First-principles data

Na₂O₃Pt₂ in I4₁/amd by r²SCAN -> computed smallest direct band-gap energy Eg,dir 0.71 eV
γ-CuTi-type AgZr by GGA-PBEsol -> phonon resistivity ρph perpendicular to c at room temperature 14.10 μΩ cm, c-axis electron-phonon resistivity at room temperature 15.85 μΩ cm, electron-phonon coupling constant λ 0.269, conduction-electron mean free path at room temperature 9.197 nm
TlBO2 in R3 by r²SCAN -> formation energy per atom -1.94 eV/atom
barium pentafluoroaluminate in P2₁2₁2₁ by r²SCAN -> low-frequency dielectric constant 8.3
ArAs2 in P-3m1 by r2SCAN+D4 -> V/N 30.6 Å³ per atom
GeMnTe₃ in R3̄ by GGA-PBE -> computed Eg 0.00 eV
lithium indium oxide in I4₁/amd by GGA-PBEsol -> polycrystalline shear modulus in the Voigt-Reuss-Hill approximation 56.51 GPa, Hill Young's modulus EH 143.0 GPa, elastic tensor component C11 214.7 GPa, elastic tensor component C12 123.2 GPa, elastic tensor component C13 71.29 GPa
Cu2GaBSe4 in I-4 by HSE -> computed smallest direct band-gap energy Eg,dir 2.11 eV
rhombohedral perovskite cesium germanium chloride(112̄0) surface, 3.9 Å thick film by GGA-PBEsol (remark: doubtful: it includes the strain energy of another functional's geometry) -> surface energy 0.11 J/m2
Br₃H₂NP in P1 by r2SCAN+D4 -> D_calc 3.22 g/cm3
AuGaO₂ in P6₃/mmc by PET-OMAD-S (machine-learned potential) (remark: without LO-TO splitting) -> highest phonon wavenumber at q = 0 (without LO–TO splitting) 683 1/cm
CaCN2 in R-3m by r2SCAN, of the electrons alone -> refractive index 1.790, double refraction 0.463
CdTcZr₂ in P4/mmm by r²SCAN -> formation energy per atom -0.33 eV/atom
sodium barium orthovanadate in Cc by r2SCAN+rVV10 -> formation energy per atom -2.83 eV/atom
CNTi₂ in P4/mmm by LDA -> elastic-constant Debye temperature TD 1003 K
SbScSe₂Te in R3m, nanosheet, 1 monolayer by PBE+D3(BJ) -> cleavage energy Ecl 0.49 J/m2
SSeZn₂ in P3m1, -1.5% biaxial strain in (0001), no Poisson relaxation by Stillinger-Weber (force field) -> strain energy per atom 5.851 meV atom⁻¹, mean biaxial stress (tension positive) -3.136 GPa
AgCl₃Co₂Se in P4̄m2 by r²SCAN -> D_calc 4.20 g/cm3, energy relative to the most stable decomposition products 79 meV atom⁻¹, cohesive energy (E_coh) 3.33 eV/atom, density of states at the Fermi level 0.22 per eV per atom
H₇LaNi₂ in Amm2 by PET-MAD, harmonic (on a structure that the potential relaxed and DFT didn't) -> wavenumber of the lowest-lying q = 0 optical phonon computed with an ML potential (negative for an unstable mode) -257 1/cm, highest Γ-point phonon frequency without LO-TO splitting (machine-learning potential) 1505 1/cm, lowest cell-doubling zone-boundary phonon frequency (MLIP, imaginary modes shown as negative) -269 1/cm, MLIP minimum phonon frequency ω_min (negative if imaginary, otherwise 0) -269 1/cm, maximum phonon frequency (machine-learning potential) 1505 1/cm
Hf₃Mg₄Rh₈Ti in Pm3̄m, wavelength: 633, thickness: 10 by PBEsol, from the optical spectrum -> Drude plasma frequency 2.89 eV
ThFe2Ge2 in I4/mmm, double counting: fixed, kelvin: 600 by PBEsol+DMFT at 600 K with a fixed double counting, paramagnetic -> DMFT bandgap Eg in the PM phase 0.0 eV, DFT+DMFT mass enhancement factor 1.9, electronic specific heat coefficient γ per formula unit from dynamical mean-field theory 28.5 mJ/(mol K²), maximum persistent local moment μ_loc (one Cartesian component, paramagnetic DMFT) 0.9 μ_B, highest DMFT-calculated instantaneous local moment along the quantization axis 2.00 μ_B
T2-MgAl2C2 in P-3m1, -0.8% biaxial strain in the (11-20) plane by PBE+D3(BJ) -> computed Eg 1.67 eV
trivanadium tetrasulfide in C2/m by r²SCAN -> formation energy per atom -1.30 eV/atom
trirutile F₆FeLiMg in P4₂nm by PBE+U -> D_calc 3.26 g/cm3